First-principles data

W (space group Pm-3n, #223); GFN1-xTB (tight binding); conventional cell volume 141.7 Å³; number of atoms in the cell 8
F<sub>5</sub>Rb<sub>3</sub>Zn (space group P4/mmm, #123); r2SCAN; conventional cell volume 162.3 Å³; number of atoms in the cell 9; volume per atom 18.03 Å³
HfMnRhZr (space group P4mm, #99); r2SCAN; conventional cell volume (4 atoms) 66.04 Å³
K2SnF6 (space group P-31c); PBE0; conventional cell volume 347.8 Å³; number of atoms in the cell 18; volume per atom 19.32 Å³
RbNbO3 (space group Pbcm); r2SCAN; conventional cell volume 368.2 Å³; number of atoms in the cell 20
GeHf<sub>2</sub>Si<sub>2</sub>V (space group Cmmm, #65); PBEsol; conventional cell volume 190.3 Å³; number of formula units Z 2
As<sub>3</sub>Be<sub>4</sub>Rb (space group P4/mmm, #123); HSE06; conventional cell volume 143.6 Å³; number of atoms in the cell 8
ZnTe (space group F-43m); PET-MAD-S 1.6 (machine-learned potential); conventional cell volume (8 atoms) 228.2 Å³
orthorhombic C<sub>2</sub>Cr<sub>3</sub>; r2SCAN; conventional cell volume 178.2 Å³; number of atoms in the cell 20; volume per atom 8.910 Å³
bismuthinite (Bi<sub>2</sub>S<sub>3</sub>) (space group Pnma, #62); LDA; conventional cell volume (20 atoms) 479.3 Å³; volume per atom 23.96 Å³
zinc-blende BiGa; WC; conventional cell volume 259.5 Å³; number of formula units Z 4
B1 InN; r2SCAN; conventional cell volume (8 atoms) 101.0 Å³
La<sub>2</sub>NaO<sub>6</sub>Sb (space group R-3, #148); r2SCAN; conventional cell volume (hexagonal axes, 30 atoms) 412.5 Å³
CoSi<sub>3</sub>Th (space group I4mm, #107); r2SCAN+rVV10; conventional cell volume 162.1 Å³; number of formula units Z 2
NiPt3Al8 (space group Pm-3m); EAM (force field); conventional cell volume (12 atoms) 201.0 Å³
CdIn2HfO6 (space group R3); MACE-MPA-0 (machine-learned potential); conventional cell volume (hexagonal axes, 30 atoms) 401.2 Å³; volume per atom 13.37 Å³
Mg<sub>3</sub>S<sub>2</sub>Sn<sub>2</sub> (space group R-3m, #166); r2SCAN; conventional cell volume (hexagonal axes) 479.3 Å³; number of atoms in the cell 21
Bi<sub>2</sub>OTe<sub>2</sub> (space group P4/nmm, #129); vdW-DF-cx; conventional cell volume (10 atoms) 278.4 Å³; volume per atom 27.84 Å³
CaTaIr (space group P4/nmm); PBEsol; conventional cell volume 137.8 Å³; number of formula units Z 2
Ga<sub>2</sub>LiNaTe<sub>4</sub> (space group I-4, #82); PBEsol; conventional cell volume 506.8 Å³; number of formula units Z 2; volume per atom 31.68 Å³
Ag<sub>8</sub>GaZn<sub>2</sub> (space group C2/m, #12); r2SCAN; conventional cell volume (Z = 2) 364.1 Å³
LiPbRhZr (space group F-43m, #216); rMS-RPBEl; conventional cell volume (16 atoms) 278.6 Å³; volume per atom 17.41 Å³
AsCd<sub>2</sub>MgP (space group P3m1, #156); SCAN; conventional cell volume (5 atoms) 106.0 Å³
Ge<sub>6</sub>PbSi<sub>5</sub> (space group P3m1, #156); PET-OMat-S (machine-learned potential); conventional cell volume 282.3 Å³; number of formula units Z 1